Calculations on Al<sub>4</sub>Au<sub>3</sub>Cu<sub>7</sub> (C2/m) with r2SCAN yield a C<sub>abs</sub>/V of a small sphere in water (400–700 nm) of 21 μm²/μm³ and a C<sub>abs</sub>/V of a small sphere in water (700–1350 nm) of 3.4 μm²/μm³.
Calculations on GaAu<sub>2</sub>Cu<sub>6</sub> (C2/m) with r2SCAN yield a C<sub>abs</sub>/V of a small sphere in water (400–700 nm) of 21 μm²/μm³ and a C<sub>abs</sub>/V of a small sphere in water (700–1350 nm) of 2.6 μm²/μm³.
With r2SCAN, we obtain for Au<sub>4</sub>MgSc<sub>2</sub>Sr (R-3m) a C<sub>abs</sub>/V of a small sphere in water (400–700 nm) of 32 μm²/μm³ and a C<sub>abs</sub>/V of a small sphere in water (700–1350 nm) of 3.9 μm²/μm³.
With r2SCAN, we obtain for ZrTi2C2 (R-3m) a C<sub>abs</sub>/V of a small sphere in water (400–700 nm) of 14 μm²/μm³ and a C<sub>abs</sub>/V of a small sphere in water (700–1350 nm) of 6.5 μm²/μm³.